With r²SCAN, we obtain for Y2PtGeSi (space group C2/m) a spin contribution to the total magnetic moment with SOC of 0.49 μB per formula unit. Calculations on RuRh7Pt4 (space group P-3m1) with r²SCAN yield a spin contribution to the total magnetic moment with SOC of 1.17 μB per formula unit. With r²SCAN, we obtain for Y5Sn3C (space group P63/mcm) a spin contribution to the total magnetic moment with SOC of 0.54 μB per formula unit. With r2SCAN+rVV10, we obtain for Lu6IrBr10 (space group P-1) a spin contribution to the total magnetic moment with SOC of 0.94 μB per formula unit. Calculations on Y2Ni3AuGa4 (space group P-4m2) with r²SCAN yield a spin contribution to the total magnetic moment with SOC of 0.44 μB per formula unit. With r2SCAN+rVV10, we obtain for Ba9Bi3N2 (space group P-3m1) a spin contribution to the total magnetic moment with SOC of 0.90 μB per formula unit. Calculations on Ti4Ir2Pt3 (space group C2/m) with r²SCAN yield a spin contribution to the total magnetic moment with SOC of 1.30 μB per formula unit. With r²SCAN, we obtain for La5MgSn3 (space group P63/mcm) a spin contribution to the total magnetic moment with SOC of 2.87 μB per formula unit. Calculations on K2AcPu3O12 (space group C2/m) with r2SCAN+U yield a spin contribution to the total magnetic moment with SOC of 2.81 μB per formula unit.